Simulation summary

| Formula | Space group | System | Functional | Static dielectric constant ε0 |
|---|---|---|---|---|
| AlHg2AgS4 | I-42m | - | DFT (r2SCAN) | 16.0 |
| Mg2ZrO4 | C2/m | - | DFT-PBEsol | 15.1 |
| Ca6S5 | C2/m | - | r2SCAN and r2SCAN+rVV10 | 12.5 |
| BaMg2Si2O7 | C2/c | - | DFT (r2SCAN) | 9.2 |
| NaScBi2O6 | R3 | -3% biaxial strain in the (0001) plane | r2SCAN+D3(BJ) | 19.7 |
| MgCs2Br4 | I4/mmm | - | DFT-PBEsol | 7.7 |
| SmAsO4 | I41/a | - | DFT (r2SCAN) | 12.1 |
| SrZn2F6 | C2/m | +2.4% biaxial strain in the (001) plane | DFT-PBEsol | 8.4 |